hafnium tantalum vanadium carbide (HfTaVC2) (R3m) by PBEsol → softest optical mode frequency at q = 0 (negative if unstable) 84.72 1/cm, e-ph resistivity at 300 K (I ∥ ab) 48.88 μΩ cm, phonon-limited resistivity along the c axis at 300 K 52.60 μΩ cm, EPC constant λ 1.041, electronic MFP λ_e (T = 300 K) 6.959 nm
Cd5Ti7SnO20 (P1) by r2SCAN → V/N 11.4 Å³/atom